Within r²SCAN and HSE06, Sr6CuRu2O12 (space group C2/m) is found to have a total (electronic + ionic) dielectric constant of 18.1.
tetragonal silver bismuth fluoride (Ag$_{5}$BiF$_{8}$) (space group I$\bar{4}$m2) was studied in r2SCAN (remark: has imaginary modes), where its total (electronic + ionic) dielectric constant equals 14.0.
Within r2SCAN, orthorhombic actinium gallium nitride (AcGaN$_{2}$) (space group P2$_{1}$2$_{1}$2$_{1}$) is found to have a total (electronic + ionic) dielectric constant of 24.2.
hexagonal Sr$_{3}$BSbO$_{3}$ (space group P6$_{3}$/mmc) was studied in PBEsol, where its total (electronic + ionic) dielectric constant equals 12.1.
CuCoGaO4 (space group Imma) was studied in r²SCAN+U and HSE06, where its total (electronic + ionic) dielectric constant equals 12.3.
PbF2 (space group Fm-3m) was studied in r²SCANh, where its total (electronic + ionic) dielectric constant equals 32.2. When PbF2 (Fm-3m) is measured, the static permittivity is 29 (fluorite, single crystal, 298 K).
Within PBEsol, triclinic calcium magnesium aluminum selenide (CaMg$_{2}$Al$_{2}$Se$_{6}$) (space group P1) is found to have a total (electronic + ionic) dielectric constant of 8.8.
Within r2SCAN, trigonal BiCaAsO$_{6}$ (space group P312) (+1% biaxial strain in the (11-20) plane) is found to have a total (electronic + ionic) dielectric constant of 11.5.
Within r2SCAN, rhombohedral cesium silver rhodium fluoride (CsAg$_{2}$RhF$_{6}$) (space group R$\bar{3}$) (+1.6% uniaxial strain along [11-20]) is found to have a total (electronic + ionic) dielectric constant of 6.5.
Al2SnTe (space group I-42d) was studied in r²SCAN and r²SCAN+rVV10, where its total (electronic + ionic) dielectric constant equals 13.4.
Within r²SCAN and HSE06, triclinic Sr$_{2}$CuSe$_{3}$O$_{9}$ (space group P$\bar{1}$) is found to have a total (electronic + ionic) dielectric constant of 8.6.
Sb3O2F5 (space group P2/c) was studied in r²SCAN and r²SCAN+rVV10 (remark: has imaginary modes), where its total (electronic + ionic) dielectric constant equals 13.4.
monoclinic ordered AgIn$_{0.5}$Ga$_{0.5}$TeSe (space group C2) was studied in r²SCAN and r²SCAN+rVV10, where its total (electronic + ionic) dielectric constant equals 11.6.
Within r²SCAN and r²SCAN+rVV10, rhombohedral gallium telluride (Ga$_{7}$Te$_{10}$) (space group R32) is found to have a total (electronic + ionic) dielectric constant of 11.8.
tetragonal strontium gold sulfide (SrAu$_{2}$S$_{2}$) (space group I4$_{1}$/amd) was studied in r²SCAN and r²SCAN+rVV10, where its total (electronic + ionic) dielectric constant equals 12.4.
orthorhombic barium magnesium arsenide (Ba$_{2}$MgAs$_{2}$) (space group Cmc2$_{1}$) was studied in r²SCAN and r²SCAN+rVV10, where its total (electronic + ionic) dielectric constant equals 15.4.
trigonal Mg$_{2}$CaAsP (space group P3m1) (1 + 1 superlattice) was studied in PBEsol, where its total (electronic + ionic) dielectric constant equals 15.3.
Within r2SCAN, Mg31ZnO32 (space group Pm-3m) is found to have a total (electronic + ionic) dielectric constant of 10.0.
trigonal CoBiSeO$_{6}$ (space group P$\bar{3}$1c) was studied in r²SCAN+U, where its total (electronic + ionic) dielectric constant equals 26.2.
orthorhombic ordered Mg$_{0.5}$Cd$_{0.25}$Hg$_{0.25}$S$_{0.5}$Se$_{0.5}$ (space group Pmm2) (-1.5% biaxial strain in the (010) plane) was studied in PBEsol (remark: doubtful), where its total (electronic + ionic) dielectric constant equals 10.2.
monoclinic NaAlSi$_{6}$OC$_{4}$N$_{14}$ (space group P2$_{1}$) was studied in PBE0, where its total (electronic + ionic) dielectric constant equals 5.7.
Ga2BP3 (space group Cmc21) (-1.5% uniaxial strain along [010]) was studied in r2SCAN, where its total (electronic + ionic) dielectric constant equals 11.0.
2H β-cuprous thiocyanate was studied in r2SCAN, where its total (electronic + ionic) dielectric constant equals 5.3.
tetragonal lithium tellurate (Li$_{2}$TeO$_{4}$) (space group P4$_{1}$22) was studied in r²SCANh, where its total (electronic + ionic) dielectric constant equals 8.4.